When O vacancy in SrTeO4 (Pbcn) (site 8d at 0.21 0.33 0.13) is calculated with r2SCAN with HSE06 band edges (remark: further charges may be stable), the zero-phonon line for electron capture in charge state +1 is 2.62 eV, the relaxation energy E_rel (electron capture, initial charge +1) is 1.37 eV, the ⟨ħω⟩ (e⁻ capture, initial q = +1) is 55 meV, the lower-bound Huang-Rhys factor for capture of an electron by the defect with charge +1 is 24.8, the classical barrier height Eb for radiationless electron capture at defect charge +1 is 0.29 eV and the Eem (radiative e⁻ capture, initial charge +1) is 1.25 eV.
When cubic VW (Fd3̄m, #227) ((111)-plane biaxial strain: -0.75%) is calculated with optB88-vdW, the DOS within ~0.2 eV of EF is 0.869 states/eV per atom and the average band velocity magnitude at EF is 5.283 10⁵ m/s.
When interstitial H in BaBPO5 (P3221) is calculated with r2SCAN with HSE06 band edges, the (−/+) CTL above the VBM is 4.03 eV and the (−/+) CTL below the CBM is 3.50 eV.
We ran r²SCAN on the (Hf(In) + Mg(In)) complex in bixbyite indium sesquioxide and found that its binding energy Eb (positive means attraction) for Hf(In)[+] + Mg(In)[0] → (Hf(In)–Mg(In))[+] is 0.20 eV and its binding energy Eb (positive means attraction) for Hf(In)[+] + Mg(In)[−] → (Hf(In)–Mg(In))[0] is 0.48 eV.
We ran r²SCAN on tetragonal AgCu₂AsS₄ (I4̄2m, #121) (evaluated at temperature T = 300 K) and found that its lattice thermal conductivity κL of an individual 100 nm crystallite along the a axis is 1.0 W m-1 K-1, its phonon thermal conductivity in the b direction inside one 100 nm grain is 1.0 W m-1 K-1 and its lattice contribution to the thermal conductivity along c within one grain of size 100 nm is 0.72 W m-1 K-1.
When rhombohedral MgPtO₃ (R3c, #161) is calculated with r²SCAN, the effective e33 along the optimum direction is 0.51 C/m2, the maximum longitudinal piezoelectric strain coefficient is 2.8 pC/N, the highest piezoelectric d constant for shear deformation is 4.4 pC/N, the hydrostatic piezoelectric strain coefficient (magnitude) is 0.5 pC/N, the max. longitudinal piezo voltage constant g is 25.0 mV m/N and the maximum thickness-mode electromechanical coupling coefficient k_t² is 0.7 %.
When orthorhombic SrGe₂B₂O₈ (Pnma, #62) is calculated with r²SCAN, the n-type DOS effective mass is 0.53 m_0, the effective conduction band density of states (300 K) is 9.6e+18 per cm³, the energy distance from the lowest conduction band to the next is 1.18 eV, the effective mass of holes is 19 m_0, the m*_DOS,h is 15 m_0 and the effective density of states in the valence band at 300 K is 1.5e+21 per cm³.
We ran HSE06 on Ba4In5GaSi2 (Imm2) and found that its volume per atom is 32.6 Å^3/atom.
We ran r²SCAN on cubic MgZrRhIn (F4̄3m, #216) and found that its n-type DOS effective mass is 1.8 m_0, its effective conduction band density of states (300 K) is 6.2e+19 per cm³, its energy distance from the lowest conduction band to the next is 1.21 eV, its effective mass of holes is 0.97 m_0, its m*_DOS,h is 4.5 m_0 and its effective density of states in the valence band at 300 K is 2.4e+20 per cm³.
When trigonal K₃FeOs₂O₉ (P3̄m1, #164) is calculated with r2SCAN+U, the number of electrons in occupied 2p states per O atom is 4.9 and the centroid of the occupied O 2p PDOS (EF = 0) is -4.01 eV.
When trigonal CaBiInBr₆ (P3̄1c, #163) is calculated with r2SCAN+rVV10 shifted to the HSE06 gap, the direct optical absorption onset E_onset at 1 μm⁻¹ is 3.12 eV, the theoretical energy difference ΔE (absorption onset minus band gap) is 0.08 eV, the direct optical absorption onset E_onset at 10 μm⁻¹ is 3.28 eV, the direct absorption coefficient at 589 nm is 0.00 per μm and the ideal solar conversion efficiency of a 0.5 micron thick PV cell without phonon-assisted absorption is 3.2 %.
We ran r²SCAN on orthorhombic CaAg₆In₆ (Immm, #71) and found that its electric field gradient (EFG) Vzz at calcium nuclei is -0.39 ×10²¹ V/m², its asymmetry parameter of the electric field gradient at Ca is 0.20, its absolute value of eQV_zz/h at the calcium nucleus is 0.388 MHz and its max. NQR freq. (Ca) is 0.083 MHz.
We ran r²SCAN on tetragonal lanthanum fluoroselenide and found that its energy above the convex hull is 8 meV atom⁻¹, its cohesive energy is 5.78 eV per atom and its mass per unit volume is 6.35 g/cm^3.
We ran r²SCAN on monoclinic Ba₄LaPd₃O₁₂ (C2/m, #12) and found that its volume per atom is 15.4 Å^3/atom.
When Sr2Pd6InGe (C2/m) is calculated with r²SCAN, the bulk resistivity times mean free path along the axis where the product is largest is 32.3 ×10⁻¹⁶ Ω m².
We ran r2SCAN+rVV10 on orthorhombic CsRbPtTe₂ (Imm2, #44) and found that its electron effective mass along a is 0.34 m_0, its electron effective mass along the b axis is 0.52 m_0 and its electron effective mass along [001] is 4.4 m_0.
When monoclinic Ni₂RhGe (P2₁, #4) is calculated with r²SCAN, the bulk resistivity times mean free path along the axis where the product is largest is 18.2 ×10⁻¹⁶ Ω m².
When La2YCu2Ga2 (R-3m) is calculated with r²SCAN, the D(EF) is 0.58 per eV per atom.
When the Li(Hf) defect in non-crystalline HfO₂ is calculated with HSE06 (remark: this method missed its lab check; a learned potential made the glass; only 3 of 6 sites gave a value), the standard deviation over sites of the vertical charge transition level above the VBM, charge -3 to -2 is 0.18 eV.
When Cmc21 BaZnF4(010) on F-43m GaAs(100) is calculated with r2SCAN+rVV10 with HSE06 band edges, the valence band discontinuity ΔEv (positive if higher in BaZnF₄) is -5.18 eV and the conduction band discontinuity ΔEc (positive if higher in BaZnF₄) is 0.682 eV.
When trigonal Sb₄Se₄BrCl₃ (P3m1, #156) (-2.4% [11̄00] uniaxial strain) is calculated with r2SCAN0, the theoretical Eg^dir is 2.272 eV.
When trigonal Cs₂LiGaF₆ (P3̄m1, #164) is calculated with r²SCAN, the Froehlich coupling parameter of the electron polaron is 5.41, the binding energy of the electron polaron is 171 meV, the polaronic electron mass is 2.6 m_0, the valence-band Fröhlich constant is 33.7 and the average LO phonon energy is 29 meV.
We ran r2SCAN+rVV10 and r2SCAN on α-SnSe (Pnma) and found that its Froehlich coupling parameter of the electron polaron is 0.411, its binding energy of the electron polaron is 9.0 meV, its polaronic electron mass is 0.24 m_0, its valence-band Fröhlich constant is 0.500, its hole polaron binding energy is 11 meV and its polaron-renormalized hole effective mass is 0.35 m_0.
We ran HSE06 on monoclinic Cs₃Rb₂NaBr₆ (C2/m, #12) and found that its theoretical smallest direct band-gap energy Eg,dir is 5.38 eV, its theoretical band gap in the presence of spin-orbit coupling is 5.21 eV and its theoretical SOC-corrected minimum direct gap is 5.21 eV.
We ran r2SCAN+U+rVV10 on Cs2CoAuI6 (Fmmm) and found that its net spin moment is 0.00 μB/atom.
We ran r2SCAN+rVV10 on RbKGeI4 (I4mm) and found that its electron band mass is 0.18 m_0.
We ran r²SCAN on cubic NbVMoRu (F4̄3m, #216) and found that its ε2^inter(0.5 eV) is 102, its ε2^inter(0.75 eV) is 73, its ε2^inter(1 eV) is 67, its ε2^inter(1.25 eV) is 92, its ε2^inter(1.5 eV) is 48 and its ε2^inter(2 eV) is 34.
We ran r2SCAN+rVV10 on monoclinic Ba₂CaAg₂S₄ (C2/m, #12) and found that its bandgap pressure coefficient αP is 14.4 meV/GPa, its theoretical volumetric deformation potential of the energy gap is -0.81 eV, its theoretical direct-gap volume deformation potential aV is -0.81 eV and its hydrostatic bulk modulus is 56.7 GPa.
When cubic Pd₃CdH (Pm3̄m, #221) is calculated with r2SCAN with the coupling to phonons, the Sommerfeld constant from r2SCAN with any spin-orbit coupling correction included is 10.72 mJ/(mol K²).
We ran HSE06+SOC on negative charge carriers (e⁻) in orthorhombic AuAsTe (Pca2₁, #29) and found that its S (300 K, doping 1e+18 cm⁻³) is -418 μV K⁻¹, its S (300 K, doping 1e+19 cm⁻³) is -226 μV K⁻¹, its S (300 K, doping 1e+20 cm⁻³) is -78 μV K⁻¹ and its S (300 K, doping 1e+21 cm⁻³) is -43 μV K⁻¹.
We ran r²SCAN on monoclinic Nb₄RhPt₃ (C2/m, #12) and found that its Re(ε) at 633 nm is -6.4 and its imaginary relative permittivity (2nk) at 633 nm is 36.
We ran r²SCAN on tetragonal EuPt₂InSi (P4/nmm, #129) and found that its Eu 5d PDOS at EF (states/eV/Eu atom) is 0.57, its Eu 4f PDOS at EF (states/eV/Eu atom) is 1.07, its Pt 5d PDOS at EF (states/eV/Pt atom) is 0.32, its In 5s PDOS at EF (states/eV/In atom) is 0.065, its In 5p PDOS at EF (states/eV/In atom) is 0.57 and its Si 3p PDOS at EF (states/eV/Si atom) is 0.43.